Computed values

With r2SCAN, we obtain for tetragonal Nb8Co2PdSb4 (I-42m) a density of electronic states at ε_F of 0.72 per eV per atom.
With r2SCAN, we obtain for tetragonal HfAgAu (I4mm) a density of electronic states at ε_F of 0.29 per eV per atom.
With r2SCAN, we obtain for tetragonal Ti8FeAg3 (P4/mmm) a density of electronic states at ε_F of 0.52 per eV per atom.
Calculations on hexagonal Ca2IrO4 (P-62m) with r2SCAN yield a density of electronic states at ε_F of 0.18 per eV per atom.
Calculations on Sc3Zr2 (C2/c) with r2SCAN yield a density of electronic states at ε_F of 1.40 per eV per atom.
Calculations on orthorhombic Cs2AgAu (Amm2) with r2SCAN yield a density of electronic states at ε_F of 0.048 per eV per atom.
Calculations on hexagonal MgCuP (P-62m) with r2SCAN yield a density of electronic states at ε_F of 0.006 per eV per atom.
Calculations on orthorhombic RuSbTe (Pmn21) with r2SCAN yield a density of electronic states at ε_F of 0.47 per eV per atom.
Calculations on cubic CoBe (Pm-3m) with r2SCAN yield a density of electronic states at ε_F of 0.85 per eV per atom.
With r2SCAN, we obtain for orthorhombic Ti6BiSb (Amm2) a density of electronic states at ε_F of 0.66 per eV per atom.
With r2SCAN, we obtain for tetragonal MoFeRhPt (I-4m2) a density of electronic states at ε_F of 0.53 per eV per atom.
With r2SCAN, we obtain for rhombohedral Ti3CoBe8 (R3m) a density of electronic states at ε_F of 0.063 per eV per atom.